* trigonal Ba₂SnTe₃ [P3̄m1]: hybrid DFT (HSE06) unit cell volume 238.7 Å³, number of atoms in the cell 6
* orthorhombic Y₄NiTe₃ [Cmmm]: r²SCAN+rVV10 unit cell volume 442.7 Å³, number of atoms in the cell 16, volume per atom 27.67 Å³